Formula  Symmetry  Functional  Result
C₁₈H₁₀F₁₂I₂N₂  P1̄, triclinic  r2SCAN+rVV10  elastic stiffness C45 -5.8 GPa; elastic stiffness C46 -6.9 GPa; elastic stiffness C56 6.2 GPa
Y4GeTeS2  P2/m  r2SCAN  elastic stiffness C11 140 GPa; elastic stiffness C12 42.1 GPa; elastic stiffness C13 51.9 GPa; elastic stiffness C22 141 GPa; elastic stiffness C23 52.9 GPa; elastic stiffness C33 126 GPa
Ti6Ru5Rh  Immm  r2SCAN  elastic stiffness C44 91.4 GPa; elastic stiffness C55 154 GPa; elastic stiffness C66 91.5 GPa
ReMnSr₂O₆ double perovskite  -  r2SCAN+U  elastic stiffness C46 3.8 GPa
Al₅MgSc₆  Cmmm, orthorhombic  r2SCAN  elastic stiffness C11 177 GPa; elastic stiffness C12 -10.3 GPa; elastic stiffness C13 65.8 GPa; elastic stiffness C22 174 GPa; elastic stiffness C23 64.7 GPa; elastic stiffness C33 102 GPa
In₂Mg₃Sc₃  Pm, monoclinic  r2SCAN  elastic stiffness C11 130 GPa; elastic stiffness C12 26.2 GPa; elastic stiffness C13 26.4 GPa; elastic stiffness C22 117 GPa; elastic stiffness C23 35.5 GPa; elastic stiffness C33 111 GPa
La₆TeO₁₂  R3̄, rhombohedral  r2SCAN  elastic stiffness C15 -3.7 GPa
TiCrGe  Pnma  r2SCAN  elastic stiffness C44 90.9 GPa; elastic stiffness C55 78.5 GPa; elastic stiffness C66 112 GPa
InNiSe₂  Cc, monoclinic  r2SCAN  elastic stiffness C44 30.2 GPa; elastic stiffness C55 25.5 GPa; elastic stiffness C66 7.4 GPa; elastic stiffness C15 3.3 GPa; elastic stiffness C25 1.2 GPa; elastic stiffness C35 0.5 GPa
B2 ScPt  Pm-3m  r2SCAN  elastic stiffness C11 193 GPa; elastic stiffness C12 130 GPa; elastic stiffness C44 53.1 GPa
Zr₆C₅O  C2/m, monoclinic  r2SCAN  elastic stiffness C11 450 GPa; elastic stiffness C12 110 GPa; elastic stiffness C13 117 GPa; elastic stiffness C22 458 GPa; elastic stiffness C23 118 GPa; elastic stiffness C33 450 GPa
MnEuOS  P6₃mc, hexagonal  r2SCAN  elastic stiffness C11 117 GPa; elastic stiffness C12 52.3 GPa; elastic stiffness C13 51.0 GPa; elastic stiffness C33 79.5 GPa; elastic stiffness C44 38.7 GPa
Pd₄La₂GeSi₃  P4̄m2, tetragonal  r2SCAN  elastic stiffness C11 195 GPa; elastic stiffness C12 64.4 GPa; elastic stiffness C13 110 GPa; elastic stiffness C33 171 GPa; elastic stiffness C44 63.5 GPa; elastic stiffness C66 32.7 GPa
Gd2MoO6  C2/c  r2SCAN  elastic stiffness C46 8.8 GPa
CuRhMg₄La₂  Amm2, orthorhombic  r2SCAN  elastic stiffness C11 73.0 GPa; elastic stiffness C12 49.8 GPa; elastic stiffness C13 31.2 GPa; elastic stiffness C22 62.8 GPa; elastic stiffness C23 34.5 GPa; elastic stiffness C33 96.3 GPa
C₈H₂₄F₆N₇NiP  P1̄, triclinic  r2SCAN+rVV10  elastic stiffness C11 47.9 GPa; elastic stiffness C12 8.0 GPa; elastic stiffness C13 13.9 GPa; elastic stiffness C22 28.0 GPa; elastic stiffness C23 7.8 GPa; elastic stiffness C33 26.6 GPa